Simulation summary

[r2SCAN + spin-orbit coupling] Mg2ZnSe2S (space group No. 36), hole carriers: highest power factor over relaxation time (300 K) = 6.8 ×10¹⁰ W/(m K² s), highest power factor over relaxation time (600 K) = 20 ×10¹⁰ W/(m K² s), highest power factor over relaxation time (900 K) = 33 ×10¹⁰ W/(m K² s)
[DFT-r2SCAN] Ti2Ni9Ge (space group No. 123): plasma frequency = 1.85 eV, rms Fermi velocity = 2.72 ×10⁵ m/s, resistivity times mean free path = 42.9 ×10⁻¹⁶ Ω m², lowest plasma frequency = 1.29 eV, highest plasma frequency = 2.08 eV, resistivity times mean free path along best axis = 33.9 ×10⁻¹⁶ Ω m²
[r2SCAN with HSE06 band edges] InAl2P3 (space group No. 9), hydrogen interstitial: transition level above valence band (+1/-1) = 1.38 eV, transition level below conduction band (+1/-1) = 0.94 eV
[DFT-r2SCAN] ScMn2Ge2 (space group No. 139): bulk modulus = 80 GPa
[r2SCAN+U] orthorhombic erbium cobaltite, absolute temperature 300 K: median free path (heat carriers) = 81 nm, median speed (heat carriers) = 3.1 km/s, median lifetime (heat carriers) = 22 ps
[DFT-r2SCAN] Li5Cu2Al2 (space group P-3m1): shear modulus = 28 GPa, Young's modulus = 69 GPa
[r2SCAN+rVV10] CoGa2Se4 (space group No. 164): interband ε2 (0.5 eV) = 2.7, interband ε2 (0.75 eV) = 0.97, interband ε2 (1 eV) = 2.1, interband ε2 (1.25 eV) = 1.6, interband ε2 (1.5 eV) = 3.2, interband ε2 (2 eV) = 3.4
[r2SCAN+rVV10] MgAl2O4(110) covered by Fe3Al(110) (remark: this method failed a lab check: work of separation): work of separation = 1.51 J/m²
[PBEsol+U+V (U and V by linear response)] K3OsNb2O9 (space group Cmcm), element: Os: largest moment of an atom by PBEsol+U+V = 1.25 μB
[r2SCAN+rVV10] C2H4N8O6 (space group No. 2): gap slope with pressure = -57.0 meV/GPa, theoretical gap slope with log volume = 0.85 eV, theoretical least direct gap slope with log volume = 1.09 eV, hydrostatic bulk modulus = 14.9 GPa
[G0W0+BSE] ordered SrHf0.5Ti0.5O3 (space group No. 87), +4.5% shear deformation between [001] and [110]: binding energy of the lowest direct exciton = 0.487 eV, refractive index at 589 nm with excitons = 2.204
[DFT-r2SCAN] Fr2PtH2 (100) surface (space group No. 139), 4.4 Å slab: theoretical band gap = 1.47 eV
[r2SCAN with HSE06 band edges] Ca2(Se2O5)(SeO3) (space group P-1), N on O's site, site 2i at 0.25 0.07 0.96, in the growth that favours it most: formation energy with Fermi level in mid gap = 3.66 eV
[r2SCAN shifted to the HSE06 gap + spin-orbit coupling] ordered BiSeI0.5Br0.5 (space group No. 156): refractive index at long wavelengths = 3.29, electronic permittivity = 10.8, refractive index at 589 nm = 3.67, birefringence at long wavelengths = 0.388, birefringence at 589 nm = 0.226, onset of direct absorption at 1 per μm = 0.94 eV
[DFT-r2SCAN] ordered Mg0.25Cd0.5Zn0.25Te (space group No. 82): density = 5.17 g/cm³, energy above competing phases = 8 meV/atom, cohesive energy = 2.48 eV/atom
[r2SCAN+rVV10] ZnGa2Te4(100) covered by LiBr(100): work of separation = 0.12 J/m², shortest distance across = 3.68 Å, interface dipole = 0.11 eV
[DD-RSH-CAM] weberite-type calcium pyroantimonate, interstitial antimony (remark: further charges may be stable): transition level above valence band (+5/+3) = 2.24 eV, transition level below conduction band (+5/+3) = 3.20 eV, transition level above valence band (+3/+2) = 4.33 eV, transition level below conduction band (+3/+2) = 1.11 eV, transition level above valence band (+2/+1) = 5.31 eV
[r2SCAN+U+rVV10] CsPbMn2Cl8 (space group No. 147): field gradient Vzz (Mn) = -2.48 ×10²¹ V/m², field gradient's asymmetry (Mn) = 0.00, quadrupole coupling size (Mn) = 19.8 MHz, highest NQR line (Mn) = 5.94 MHz
[DFT-r2SCAN] Ni2Pt3Ga3 (space group No. 193): width of hyperbolic range = 0.00 eV, mean interband ε2 from 800 to 2500 nm = 25
[DFT-r2SCAN] K2NaScF6 (space group I4/m): electron mass (in the ab plane) = 34 m_e, electron mass (along c) = 23 m_e
[r2SCAN and HSE06] brannerite-type copper metavanadate (space group No. 12): static dielectric constant = 14.1
[DFT-r2SCAN] LaNiSi2 (110) surface (space group No. 63), without spin polarization: work function = 2.74 eV
[DFT-r2SCAN] rock-salt cesium fluoride (space group No. 225), under uniaxial strain of +1.6% in the [001] direction: density = 4.593 g/cm³, mean distance to the nearest neighbour = 2.998 Å, shortest distance from F to its first shell of neighbours = 2.998 Å, longest distance from F to its first shell of neighbours = 3.055 Å, mean transverse strain = -0.304 % [measured: unstrained CsF (Fm-3m): density = 4.64 g/cm³ (single crystal)]
[r2SCAN+D4] B4PAsSb2 (space group No. 25), P = 12 GPa: volume = 14.0 Å³ per atom